Calculated properties

## orthorhombic Ir4Mn3V [Pmmm, no. 47]
DFT-r2SCAN results
electrons per atom (filled shells, V 3d): 3.8
band centre from the Fermi level (filled shells, V 3d): -2.79 eV
electrons per atom (filled shells, Mn 3d): 5.6
band centre from the Fermi level (filled shells, Mn 3d): -3.17 eV
electrons per atom (filled shells, Ir 5d): 8.0
band centre from the Fermi level (filled shells, Ir 5d): -3.48 eV

## tetragonal BiLa4Sb2 [I-42d, no. 122]
r²SCAN+rVV10 results
bulk modulus: 48 GPa

## orthorhombic WNbC2 [Pmm2, no. 25], 3/3 superlattice
DFT-r2SCAN results
density of states within about 0.4 eV of the Fermi level: 0.494 states/eV per atom

## cubic Ta8CN7 [Fm-3m, no. 225]
DFT-r2SCAN results
bulk modulus: 344 GPa